First-principles data

R3c LiTaO3(11-20) on Fm-3m TiN(100) | r2SCAN+rVV10 (remark: this method missed its lab check) | static permittivity of the film's bulk crystal along the normal 37.6 | electronic permittivity of the film's bulk crystal along the normal 4.67
rhombohedral Al<sub>2</sub>O<sub>3</sub>(01-12) on top of δ-NbN(100) | r2SCAN+rVV10 (remark: this method missed its lab check) | static permittivity of the film's bulk crystal along the normal 9.78 | electronic permittivity of the film's bulk crystal along the normal 3.11